YScO3 [Pnma, no. 62], gap: G0W0 by the Bethe-Salpeter equation (on r²SCAN's bands, from G0W0's gap) -> calculated optical gap (first bright exciton, based on the G₀W₀ band gap) 6.40 eV